Computed values

PBEsol gives Al2NP (space group R3m) (-1.5% biaxial strain in the (0001) plane) a volume of 14.6 Å³ per atom.